DFT results

formula	symmetry	case	theory	remark	result
orthorhombic PdLi2O2	Immm	C_{O}, in the growth regime where the defect forms most readily	r²SCAN with HSE06 band edges	further charges may be stable	defect formation energy at the valence band maximum (q = 0) 5.67 eV; defect formation energy at the valence band maximum (q = -1) 9.34 eV
hexagonal MoWTe2Se2	P-6m2	N_{Se}, in the growth regime where the defect forms most readily	r²SCAN+rVV10 with HSE06 band edges	-	defect formation energy at the valence band maximum (q = 0) 1.96 eV; defect formation energy at the valence band maximum (q = -1) 2.03 eV
orthorhombic BaP4Te2	Pnma	C_{P}, 8d site (0.07, 0.01, 0.46), growth conditions most favorable to the defect	r²SCAN+rVV10 with HSE06 band edges	-	defect formation energy at the valence band maximum (q = +3) 1.38 eV; defect formation energy at the valence band maximum (q = +2) 2.02 eV; defect formation energy at the valence band maximum (q = +1) 1.74 eV; defect formation energy at the valence band maximum (q = 0) 2.00 eV; defect formation energy at the valence band maximum (q = -1) 2.54 eV
orthorhombic germanium(II) oxide	Pca21	V_{O}, in the growth regime where the defect forms most readily	r²SCAN+rVV10 with HSE06 band edges	further charges may be stable	defect formation energy at the valence band maximum (q = +2) 1.32 eV; defect formation energy at the valence band maximum (q = +1) 1.12 eV; defect formation energy at the valence band maximum (q = 0) 1.42 eV; defect formation energy at the valence band maximum (q = -1) 3.24 eV; defect formation energy at the valence band maximum (q = -2) 4.89 eV
orthorhombic antiperovskite Ca3AsN	-	C_{N}, in the growth regime where the defect forms most readily	r²SCAN with HSE06 band edges	-	defect formation energy at the valence band maximum (q = +1) 1.42 eV; defect formation energy at the valence band maximum (q = 0) 1.70 eV; defect formation energy at the valence band maximum (q = -1) 2.60 eV
tilasite (CaMgAsO4F)	-	H_{i}, in the growth regime where the defect forms most readily	r²SCAN with HSE06 band edges	-	defect formation energy at the valence band maximum (q = +1) -2.29 eV; defect formation energy at the valence band maximum (q = 0) 2.49 eV; defect formation energy at the valence band maximum (q = -1) 6.67 eV
Cs3Bi2Br9	P-3m1	Zr on Bi's site, in the growth that favours it most	r²SCAN+rVV10 with HSE06 band edges	further charges may be stable	defect formation energy at the valence band maximum (q = +1) -1.06 eV
rhombohedral Al7GaO12	R-3	V_{Ga}, in the growth regime where the defect forms most readily	r²SCAN with HSE06 band edges	-	defect formation energy at the valence band maximum (q = +1) 5.06 eV; defect formation energy at the valence band maximum (q = -2) 9.33 eV; defect formation energy at the valence band maximum (q = -3) 12.69 eV